Simulation summary

compound & functional & energy per unit interface area [J m-2] \\
\hline
Si(110) covered by Ni$_{3}$Si, with segregated Ti & DFT-r2SCAN & 0.23 \\